Compound	Space group	Functional	Result
tetragonal FeRh$_{2}$O$_{4}$	I4$_{1}$/amd	r2SCAN+U	cell volume V (Z = 4) 315.3 Å³
MnP-type NiSi	Pnma	PBE	cell volume V 98.08 Å³; number of atoms in the cell 8; volume per atom 12.26 Å³
α-quartz GeO$_{2}$	-	PET-OMATPES (a learned potential that was trained on r2SCAN), at its own relaxed structure and not DFT's	cell volume V (9 atoms) 121.9 Å³
orthorhombic Pb$_{2}$Sn$_{2}$SeTe$_{3}$	Cmmm	r2SCAN+rVV10	cell volume V 507.6 Å³; number of formula units Z 2; volume per atom 31.72 Å³
tetragonal CuInHf$_{2}$O$_{6}$	P4/mmm	SevenNet-l3i5 (machine-learned potential)	cell volume V 135.4 Å³; number of formula units Z 1
triclinic TiAuCl$_{6}$	P$\bar{1}$	r2SCAN+D3(BJ)	cell volume V (8 atoms) 188.1 Å³
rhombohedral In$_{3}$GaBi$_{4}$	R$\bar{3}$m	MACE-MPA-0 (machine-learned potential)	cell volume V (hexagonal axes) 721.9 Å³; number of formula units Z 3
monoclinic BiSb	P2/c	PBEsol	cell volume V (Z = 4) 258.9 Å³